Calculated properties

Task: estimate the HSE result for Ge$_{3}$S$_{3}$Se$_{2}$Te in P3m1 (remark: doubtful: it includes the strain energy of another functional's geometry).
Answer: formation energy from the elements -0.10 eV per atom